{"compound": "TiPt3Si4", "space_group": "Pm", "method": "DFT (PBE)", "volume of the unit cell (8 atoms) [Å³]": 124.1}
{"compound": "Ca14Ti13H2O39", "space_group": "Pm", "method": "r²SCAN+U", "unit cell volume [Å³]": 790.2, "number of formula units Z": 1}